Calculated properties

Compound; Space group; System; experimental value; Theory; Remark; Result
W3Mo5; Amm2; -; -; DFT-r2SCAN; -; "ε2^inter(3 eV) 24; ε2^inter(5 eV) 26"
Imma Zn2SnO4(011) [spinel (111)] on Cmcm InVO4(011); -; -; -; r²SCAN+rVV10; -; "work of separation (WoS) 2.02 J m-2; shortest distance across the interface 1.86 Å; interface dipole potential 0.43 eV"
Al5O6(BO3); Cmc21, #36; holes; -; HSE06+SOC; The holes are so heavy that they may hop rather than move in bands, which the calculation assumes; "peak thermoelectric power factor per relaxation time at 300 K 7.8 ×10¹⁰ W/(m K² s); peak thermoelectric power factor per relaxation time at 600 K 8.9 ×10¹⁰ W/(m K² s); peak thermoelectric power factor per relaxation time at 900 K 9.3 ×10¹⁰ W/(m K² s)"
a-O66.67Sn33.33; -; holes trapped by the film itself, avg. over sites; -; DFT-HSE06; "this method failed its lab check; a learned potential made the glass"; "ε(+2/+1) − Ev 1.73 eV; Ec − ε(+2/+1) 0.57 eV; ε(+1/0) − Ev 0.95 eV; Ec − ε(+1/0) 1.35 eV; ε(+2/0) − Ev 1.34 eV; Ec − ε(+2/0) 0.96 eV"
Fe5Ga3Ge2; P21; -; -; DFT-r2SCAN; -; magnetic moment per atom 0.98 μ_B/atom
ScPt2Ga; P63/mmc, #194; -; -; DFT-r2SCAN; -; volume 17.1 Å³/atom
KCdPuBr6; P-31c; -; -; r²SCAN+rVV10; -; magnetic moment per atom 0.56 μ_B/atom
K2PtH4; P42/mnm; holes; -; r²SCAN+SOC; The holes are so heavy that they may hop rather than move in bands, which the calculation assumes; "absolute Seebeck coefficient S(T = 300 K) at doping level N = 1e+18 cm⁻³ 848 uV/K; absolute Seebeck coefficient S(T = 300 K) at doping level N = 1e+19 cm⁻³ 649 uV/K; absolute Seebeck coefficient S(T = 300 K) at doping level N = 1e+20 cm⁻³ 450 uV/K; absolute Seebeck coefficient S(T = 300 K) at doping level N = 1e+21 cm⁻³ 249 uV/K"
MgTa1.786Bi0.214O6; P42/mnm, #136; random alloy; -; DFT-r2SCAN; -; "mixing energy 6.8 meV per atom; regular-solution interaction parameter 0.318 eV per shared site; mass density 7.81 g/cm3; (V − V_Vegard)/V_Vegard 0.1 %"
Rb2InI3; C2/m, #12; -; -; r²SCAN+rVV10; -; volume 46.2 Å³/atom
W(100) [Im-3m] on ZnO(10-10) [P63mc]; -; -; "W on ZnO: Schottky barrier for electrons 0.49 eV ((0001) face, UV ozone cleaned, air exposed; ideality factor 3.2, I-V)"; r²SCAN+rVV10 with HSE06 band edges; this method failed a lab check: a barrier's change between two metals on one substrate; "electron Schottky barrier -0.11 eV; hole Schottky barrier 2.63 eV"
W2IrPt; Pmm2, #25; -; -; DFT-r2SCAN; -; "unscreened free-carrier plasma energy ħω_p 5.50 eV; minimum unscreened plasma energy over polarizations 4.04 eV; solar absorptance αs (opaque) 42 %; T_vis of a 10 nm film 19 %; hyperbolic window width 0.00 eV; average interband dielectric loss factor ε″ over the 800–2500 nm band 34"